DFT results

Compound  Symmetry  Case  Functional  Remark  Result
β-B4MnO7  -  -  r2SCAN+U  without LO-TO splitting  top zone-centre optical mode 1195 cm-1
potassium platinum aluminum oxide (KPt3AlO8)  Cm, monoclinic  -  r²SCAN  -  occupation n_3p per K atom 6.0; K 3p-band center vs. VBM (occupied states) -13.01 eV; occupation n_5d per Pt atom 7.6; Pt 5d-band center vs. VBM (occupied states) -4.03 eV; occupation n_3p per Al atom 0.6; Al 3p-band center vs. VBM (occupied states) -4.55 eV
PbSnO3/LaScO3 on KNbO3(001)  -  -  a dielectric-dependent hybrid + spin-orbit coupling  -  valence band offset (first layer relative to the second layer) 0.380 eV; theoretical band gap of the first layer 3.180 eV; theoretical band gap of the second layer 6.197 eV
C8H7NO3S  P21/m  -  r2SCAN+rVV10  -  incompressibility 11 GPa
NiN4H6O4  C2/m  at 4 GPa  HSE06+BSE  -  lowest dipole-allowed exciton energy 1.777 eV
P-4m2 HgCdTe2(001) [zincblende (100)] on Pnma CaSc2O4(001)  -  -  r2SCAN+rVV10 with HSE06 band edges  -  valence band offset (film relative to the substrate) 2.02 eV; conduction band offset (film relative to the substrate) -2.75 eV
Hf5Rh4Pd  P4/mmm  -  r²SCAN  -  energy width ΔE of the hyperbolic window 0.00 eV; mean imaginary part of the interband dielectric function from 800 to 2500 nm 30
NaZn2(SO3)2(OH)·H2O  P-1, triclinic  -  r2SCAN+rVV10  -  mean net atomic charge of Na from Bader analysis 0.90 e; mean net atomic charge of Zn from Bader analysis 1.43 e; mean net atomic charge of H from Bader analysis 0.63 e; mean net atomic charge of S from Bader analysis 2.60 e; mean net atomic charge of O from Bader analysis -1.35 e
insoluble anhydrite (CaO4S)  -  H interstitial  HSE  -  (+/-) charge transition level above the VBM 4.45 eV; (+/-) charge transition level below the CBM 3.64 eV
MoSeS  P-6m2  -  r2SCAN+rVV10  -  phonon cutoff frequency 461 cm-1; highest long-wavelength LO phonon frequency ωLO 461 cm-1; centroid of the phonon DOS 248 cm-1; Debye temperature from the mean phonon frequency 477 K; maximum phonon gap width Δω_max 32 cm-1; E_ZPE 46.2 meV/atom
Sc4In3N7  Imm2  neutral H interstitial, 28-atom cell  GGA-PBEsol  -  theoretical widest DOS gap near the Fermi level EF 1.050 eV; theoretical E_gap (HOMO-LUMO) 0.000 eV
lanthanum rhodium antimonide (LaRh3Sb)  Cmcm, orthorhombic  -  r²SCAN  -  mean imaginary part of the interband dielectric function from 800 to 2500 nm 40
scandium aluminum gallium silicide (Sc6AlGaSi4)  C2/m, monoclinic  -1.6% biaxial strain in the (001) plane  r²SCAN  -  lowest ω_opt(Γ) (< 0 if imaginary) 106.5 cm-1
Ti2AgAu  P4mm  -  r²SCAN  -  resistivity × MFP, worst axis 27.6 ×10⁻¹⁶ Ω m²
SrMnB2O5  Pbca  -  r2SCAN+U  -  electron effective mass for density of states calculations 0.52 m0; electron effective density of states (Nc) at 300 K 9.3e+18 cm^-3; energy difference from the first conduction band to the next with the same spin 0.51 eV; hole effective mass 7.4 m0; density of states effective mass of holes 9.8 m0; NV (300 K) 7.7e+20 cm^-3
NaIn2PuI6  R3  -  r2SCAN+rVV10  -  NV (300 K) 2e+20 cm^-3; separation of the two highest valence bands in the VBM spin channel 0.02 eV; separation of the valence-band edges of the two spin channels 0.21 eV